According to HSE12s, TaNiB (#63) (at 8 GPa) has an average volume per atom of 11 A^3/atom.
At the PET-OMAD-S+D3(BJ) (machine-learned potential) level, carbon disulfide (CS₂) (#64) (at 3 GPa) (remark: doubtful: it relaxed to a cell whose proportions differ from the given one's by over 8%) shows an average volume per atom of 19 A^3/atom.
According to rev-vdW-DF2, TaW₃Se₈ (#44) (+1.5% [100] uniaxial strain) has an average volume per atom of 21 A^3/atom.
According to r²SCAN+rVV10, NbNi₂Ag (#123) has an average volume per atom of 14 A^3/atom.
At the MACE-MPA-0 (machine-learned potential) level, BaFeO₂H (#123) shows an average volume per atom of 13 A^3/atom.
At the PBEsol level, ordered Cs₂AuP₀.₅Sb₀.₅ (#38) shows an average volume per atom of 37 A^3/atom.
According to r²SCAN+rVV10, C₁₇H₁₃F₄NO (#2) has an average volume per atom of 9 A^3/atom.
According to r²SCAN, Y3BC3 (Cmcm) has an average volume per atom of 15 A^3/atom.